Computed values

1. rhombohedral terbium monobromide (space group R-3m): r2SCAN+rVV10 (remark: 4f levels left out; 4f moments left out) slope of Eg versus pressure -4.8 meV/GPa, calculated change in band gap per unit volumetric strain 0.13 eV, calculated direct-gap volume deformation potential aV -0.47 eV, volume scaling exponent of the magnetic moment -0.01, bulk modulus (K) 27.1 GPa
2. monoclinic MnCsHP3O10 (space group C2): r2SCAN+U slope of Eg versus pressure 33.1 meV/GPa, calculated change in band gap per unit volumetric strain -1.95 eV, volume scaling exponent of the magnetic moment 0.14, bulk modulus (K) 58.9 GPa
3. triclinic C4H11AuBIN2 (space group P-1): r2SCAN+rVV10 slope of Eg versus pressure -235 meV/GPa, calculated change in band gap per unit volumetric strain 2.38 eV, calculated direct-gap volume deformation potential aV 2.31 eV, bulk modulus (K) 10.1 GPa
4. tetragonal FeMnCuO4 (space group P4122): r2SCAN+U slope of Eg versus pressure 12.2 meV/GPa, calculated change in band gap per unit volumetric strain -2.06 eV, calculated direct-gap volume deformation potential aV -2.09 eV, volume scaling exponent of the magnetic moment 0.58, bulk modulus (K) 169 GPa